Computed values

DFT (PBE) gives PbHf2SiO8 (P2) a unit cell volume (Z = 1) of 139.0 Å³. r2SCAN meta-GGA gives potassium scandium tin oxide (KScSn₂O₆) (Amm2) a unit-cell volume of 265.6 Å³ and a number of atoms in the cell of 20. DFT (PBEsol) gives zinc tin oxide (Zn₆SnO₈) (Fm3̄m) a unit-cell volume of 637.4 Å³ and a number of formula units Z of 4. r2SCAN meta-GGA predicts that Cu3Al14Se24 (Cm) has a volume of the conventional unit cell of 1742 Å³ and a number of atoms in the cell of 82. r²SCAN+rVV10 predicts that KCu2Se2 (I4/mmm) has a cell volume (Z = 2) of 208.8 Å³. DFT (PBE) predicts that vanadium tantalum nitride (VTaN₂) (Imm2) has a conventional cell volume of 79.11 Å³ and a number of formula units Z of 2. r2SCAN meta-GGA gives Na2ZrSO6 (R-3) a conventional cell volume (hexagonal axes) of 305.5 Å³ and a number of atoms in the cell of 30. HSE06+D3 predicts that AgAsCO (P2₁/m) has a unit-cell volume (Z = 2) of 178.9 Å³.